rhombohedral BaCaMg₁₇ (R3m) by r²SCAN -> plasma energy ħω_p along a 3.6 eV, plasma energy along the c axis 3.7 eV